Computed values

1. LiMgI [Cmcm, No. 63]: r2SCAN+rVV10 unit-cell volume 653.5 Å³, number of atoms in the cell 24
2. BaMgCu2 [R-3m, No. 166]: PET-OMat-S (machine-learned potential) unit-cell volume (hexagonal axes) 299.1 Å³, number of atoms in the cell 12, volume per atom 24.93 Å³
3. CoPt3Al4 [R3, No. 146]: r²SCAN unit-cell volume (hexagonal axes) 334.1 Å³, number of formula units Z 3
4. Cd6HfO8 [Fm-3m, No. 225]: AM05 unit-cell volume 831.4 Å³, number of formula units Z 4
5. Sn2GeSSe5 [Cm, No. 8]: rev-vdW-DF2 unit-cell volume 445.9 Å³, number of formula units Z 2, volume per atom 24.77 Å³
6. Zn7S3TeSe3 [Cm, No. 8]: r²SCAN unit-cell volume (Z = 2) 617.8 Å³
7. Sc4S [R-3m, No. 166]: r2SCAN+rVV10 unit-cell volume (hexagonal axes, Z = 3) 339.4 Å³
8. ordered Cd0.25Hg0.25Zn0.5Se [P3m1, No. 156]: r²SCAN unit-cell volume 206.9 Å³, number of atoms in the cell 8
9. PbHfO3 [P4mm, No. 99]: GGA-PBEsol unit-cell volume (5 atoms) 70.08 Å³, volume per atom 14.02 Å³
10. NaYOsH6 [F-43m, No. 216]: r2SCAN+rVV10+SOC unit-cell volume (Z = 4) 342.8 Å³
11. Al2B3N5 [R3m, No. 160]: LAK unit-cell volume (hexagonal axes) 232.9 Å³, number of atoms in the cell 30
12. MnCo2Al4 [I4/mmm, No. 139]: r²SCAN unit-cell volume (Z = 2) 176.8 Å³, volume per atom 12.63 Å³
13. HgBeS2 [I-42d, No. 122]: r²SCAN unit-cell volume (Z = 4) 307.4 Å³
14. rhombohedral BiFeO3 [R3c, No. 161]: GGA-PBE unit-cell volume (hexagonal axes, Z = 6) 383.2 Å³
15. hexagonal-diamond Ge: CHGNet 0.3.0 (machine-learned potential) unit-cell volume 95.41 Å³, number of atoms in the cell 4, volume per atom 23.85 Å³
16. Hf2CS MAX phase: r²SCAN unit-cell volume 118.8 Å³, number of atoms in the cell 8, volume per atom 14.85 Å³
17. Cu3Au-type Mn3Ge: HSE (remark: doubtful) unit-cell volume 67.26 Å³, number of atoms in the cell 4, volume per atom 16.81 Å³
18. Ag2Ti4O9 [P-3c1, No. 165]: GGA-PBEsol unit-cell volume 348.3 Å³, number of formula units Z 2, volume per atom 11.61 Å³
19. MnPtF6 [R-3]: HSE unit-cell volume (hexagonal axes) 343.0 Å³, number of formula units Z 3
20. C3Si5 [R3m, No. 160]: PET-MAD-S 1.6 (machine-learned potential) unit-cell volume (hexagonal axes, 24 atoms) 296.5 Å³
21. PtZn2Al [Pmmn, No. 59]: SG4 unit-cell volume 112.8 Å³, number of atoms in the cell 8, volume per atom 14.09 Å³
22. NiTa2Se3S2 [Cmcm, No. 63]: r2SCAN+rVV10 unit-cell volume (Z = 4) 676.2 Å³
23. SnSi5C6 [P3m1]: GFN1-xTB (tight binding) unit-cell volume 139.1 Å³, number of formula units Z 1
24. Rb2CuHgBr6 [C2/c, No. 15]: r2SCAN+rVV10 unit-cell volume (Z = 4) 1270 Å³, volume per atom 31.76 Å³